Simulation summary

1. AgAl₃As₂Te₂ (P4̄m2): HSE06 with spin–orbit coupling undoped carriers of each sign (900 K) 1.4e+16 per cm³
2. Ba₄OPSb (I4mm): r²SCAN with spin–orbit coupling (remark: The undoped crystal's own electrons and holes change the coefficient by 10 μV/K or more up to 10¹⁸ per cm³ at 900 K, and the second set's often at heavier doping and lower temperature too. Those values hang on the gap, and on giving electrons and holes the same relaxation time. r2SCAN usually makes a gap too narrow. HSE06 gives these bands a gap of 1.07 eV) undoped carriers of each sign (600 K) 7.1e+15 per cm³, undoped carriers of each sign (900 K) 2.4e+17 per cm³
3. Ag₅F₈In (C2/m): r²SCAN with spin–orbit coupling (remark: The undoped crystal's own electrons and holes change the coefficient by 10 μV/K or more up to 10¹⁸ per cm³ at 600 K and up to 10²⁰ at 900 K, and the second set's often at heavier doping and lower temperature too. Those values, of which some even have their sign reversed, hang on the gap, and on giving electrons and holes the same relaxation time. r2SCAN usually makes a gap too narrow. HSE06 gives these bands a gap of 2.23 eV; The holes are so heavy that they may hop rather than move in bands, which the calculation assumes) undoped carriers of each sign (600 K) 9.7e+16 per cm³, undoped carriers of each sign (900 K) 2.5e+18 per cm³
4. AlSiS (R-3m): r²SCAN with spin–orbit coupling (remark: The undoped crystal's own electrons and holes change the coefficient by 10 μV/K or more up to 10¹⁸ per cm³ at 900 K, and the second set's often at heavier doping and lower temperature too. Those values hang on the gap, and on giving electrons and holes the same relaxation time. r2SCAN usually makes a gap too narrow. HSE06 gives these bands a gap of 1.47 eV) undoped carriers of each sign (600 K) 2.4e+15 per cm³, undoped carriers of each sign (900 K) 1.5e+17 per cm³
5. BDyPt₃ (P4mm): r²SCAN with spin–orbit coupling (remark: The undoped crystal's own electrons and holes change the coefficient by 10 μV/K or more up to 10²¹ per cm³ at 300 K, up to 10²¹ at 600 K and up to 10²¹ at 900 K, and the second set's often at heavier doping and lower temperature too. Those values, of which some even have their sign reversed, hang on the overlap, and on giving electrons and holes the same relaxation time. r2SCAN can close a real gap. In the DFT code and without spin-orbit coupling, HSE06 gives these bands no gap) undoped carriers of each sign (300 K) 2.5e+21 per cm³, undoped carriers of each sign (600 K) 2.5e+21 per cm³, undoped carriers of each sign (900 K) 2.6e+21 per cm³
6. GeMg₄Si (P4/mmm): r²SCAN with spin–orbit coupling (remark: The undoped crystal's own electrons and holes change the coefficient by 10 μV/K or more up to 10¹⁹ per cm³ at 600 K and up to 10²⁰ at 900 K, and the second set's often at heavier doping and lower temperature too. Those values hang on the gap, and on giving electrons and holes the same relaxation time. r2SCAN usually makes a gap too narrow. HSE06 gives these bands a gap of 0.39 eV) undoped carriers of each sign (300 K) 3.3e+16 per cm³, undoped carriers of each sign (600 K) 2e+18 per cm³, undoped carriers of each sign (900 K) 1.1e+19 per cm³
7. α-plumbous oxide: HSE06 with spin–orbit coupling undoped carriers of each sign (900 K) 1.2e+15 per cm³
8. AlSiTe₃ (P3̄1m): r²SCAN with spin–orbit coupling (remark: The undoped crystal's own electrons and holes change the coefficient by 10 μV/K or more up to 10¹⁸ per cm³ at 900 K, and the second set's often at heavier doping and lower temperature too. Those values hang on the gap, and on giving electrons and holes the same relaxation time. r2SCAN usually makes a gap too narrow. HSE06 gives these bands a gap of 1.47 eV) undoped carriers of each sign (600 K) 5.6e+14 per cm³, undoped carriers of each sign (900 K) 8e+16 per cm³
9. In₄IrSr (Pmma): r²SCAN with spin–orbit coupling (remark: The undoped crystal's own electrons and holes change the coefficient by 10 μV/K or more up to 10²¹ per cm³ at 300 K, up to 10²¹ at 600 K and up to 10²¹ at 900 K, and the second set's often at heavier doping and lower temperature too. Those values hang on the overlap, and on giving electrons and holes the same relaxation time. HSE06 gives these bands no gap) undoped carriers of each sign (300 K) 3.1e+21 per cm³, undoped carriers of each sign (600 K) 3.1e+21 per cm³, undoped carriers of each sign (900 K) 3.2e+21 per cm³
10. GeSbTe3 (R-3): HSE06 with spin–orbit coupling undoped carriers of each sign (300 K) 3.9e+15 per cm³, undoped carriers of each sign (600 K) 4.1e+17 per cm³, undoped carriers of each sign (900 K) 3e+18 per cm³
11. Cu2HfS3 (P21/m): HSE06 with spin–orbit coupling undoped carriers of each sign (900 K) 3.4e+16 per cm³